Computed values

rVV10 run on ZnCu3O4 (Pm-3m) (remark: doubtful: the cell and its end members may not have kept one structure) finished: ZnO–CuO mixing energy (Fm-3m endmembers as reference) = -0.578 meV/atom